Simulation summary

At the PBE0 level, Y$_\text{Zr}$-Sr$_\text{Zr}$ in monoclinic zirconia (space group P2$_1$/c) shows an E$_{bind}$ (> 0 is attractive) for Sr$_\text{Zr}^{2-}$ + Y$_\text{Zr}^{-}$ → (Sr$_\text{Zr}$-Y$_\text{Zr}$)$^{3-}$ of -0.29 eV.

According to r2SCAN with HSE06's shift, amorphous boron phosphorus strontium oxide (B$_{0.69}$P$_{0.23}$Sr$_{0.08}$O$_{1.69}$) (remark: a learned potential made the glass) has a calculated Tauc gap of 7.585 eV and a n (λ = 633 nm) of 1.529.

According to HSE06 + spin-orbit coupling, Si0.53125Ge0.46875/Ge on Si0.75Ge0.25(001) has a conduction-band offset (Ge minus Si$_{0.53125}$Ge$_{0.46875}$) of 0.227 eV, a valence-band offset (Si$_{0.53125}$Ge$_{0.46875}$ minus Ge) of -0.564 eV, a calculated band gap of Si$_{0.53125}$Ge$_{0.46875}$ of 0.920 eV and a calculated band gap of Ge of 0.583 eV.

At the r2SCAN level, Zr$_3$TlP$_2$S$_2$ (space group R$\bar{3}$m) shows a volume per atom of 21.3 Å^3/atom.

According to r2SCAN + spin-orbit coupling, RbPt$_2$S$_3$ (space group R$\bar{3}$m) (remark: The undoped crystal's own electrons and holes change the coefficient by 10 μV/K or more up to 10¹⁸ per cm³ at 900 K, and the second set's often at heavier doping and lower temperature too. Those values hang on the gap, and on giving electrons and holes the same relaxation time. r2SCAN usually makes a gap too narrow. HSE06 gives these bands a gap of 2.07 eV) has a thermoelectric power of the undoped crystal at 900 K of -655 uV/K.

According to HSE06+D3, CdBeTe$_2$ (space group I$\bar{4}$2d) has a calculated band gap E$_g$ of 2.64 eV.

At the r2SCAN level, VNiRuRh (space group Pmmm) shows an average Bader volume of V of 9.0 Å^3, an average Bader volume of Ni of 11.1 Å^3, an average Bader volume of Ru of 15.1 Å^3 and an average Bader volume of Rh of 15.2 Å^3.

According to r2SCAN, Ni$_3$Ga$_7$ (space group Im$\bar{3}$m) has a free-carrier plasma frequency of 4.9 eV, a root mean square electron velocity on the Fermi surface of 0.83 ×10⁶ m/s, a total DOS at the Fermi level (both spins) of 0.20 per eV per atom, an electron-phonon interaction constant λ$_{el}$-ph of 0.31, a λ$_{tr}$ of 0.32 and a phonon energy at which the cumulative transport electron-phonon coupling reaches half its total of 13 meV.

At the r2SCAN+rVV10 with HSE06 band edges level, the Te$_\text{Cd}$ defect in ordered CdTe$_{0.25}$Se$_{0.75}$ (space group Pmm2) (site 1a at 0 0 0) shows a zero-phonon line energy E$_{ZPL}$ for capture of an electron by the defect with charge +1 of 0.69 eV, an E$_{rel}$ (e⁻ capture at q = +1) of 0.52 eV, an average vibrational quantum for electron capture by a centre of charge +1 of 14 meV and a classical barrier for nonradiative electron capture in the +1 charge state of 0.01 eV.

According to r2SCAN, K$_3$Sr$_5$Ge$_4$Ta$_4$O$_{24}$ (space group R$\bar{3}$m) has a magnetic moment of 0.00 μB/atom.

According to r2SCAN+rVV10, orthorhombic lead bromide has an electric field gradient V$_{zz}$ at Pb of 4.72 ×10²¹ V/m² and a Pb quadrupolar asymmetry parameter η$_Q$ of 0.80.

According to r2SCAN, Sc$_2$Co$_2$Si (space group C2/c) has a normalized volume derivative of the magnetic moment, (V/M)(dM/dV) of 3.66 and a hydrostatic bulk modulus of 123 GPa.